| compound | space group | method | result |
|---|---|---|---|
| V5C2 | C2/c | r2SCAN | unit-cell volume 296.0 Å³; number of atoms in the cell 28 |
| Ca3Cu3ZnAl | Cmc21 | r2SCAN | unit cell volume (Z = 4) 665.6 Å³ |
| Ba2ScSbO6 | Fm-3m | LDA | unit cell volume 532.4 Å³; number of atoms in the cell 40; volume per atom 13.31 Å³ |
| Dy2SiO5 | C2/c | r2SCAN | cell volume V (64 atoms) 816.6 Å³ |
| ScNiAs | F-43m | r2SCAN | volume of the unit cell (Z = 4) 194.2 Å³ |
| Mn8Si | Cmcm | r2SCAN | cell volume (Z = 4) 463.0 Å³ |
| SrAu2Al3 | C2/m | r2SCAN | volume of the conventional unit cell (Z = 6) 732.2 Å³ |
| ordered Cd0.75Hg0.25S0.25Te0.75 | R3m | LDA | unit-cell volume (hexagonal axes, 24 atoms) 728.4 Å³ |